1. TiSi₃C₄ in P3m1: GGA-PBEsol lowest optical phonon at the zone centre (negative if imaginary) 106.5 cm⁻¹, mean linear thermal expansion coefficient at 300 K 2.208 10⁻⁶/K, thermal expansion coefficient across the c axis at 300 K 1.835 10⁻⁶/K, thermal expansion coefficient along the c axis at 300 K 2.952 10⁻⁶/K, mean Grüneisen parameter at 300 K 0.599, heat capacity at constant pressure at 300 K 119.28 J/(mol K)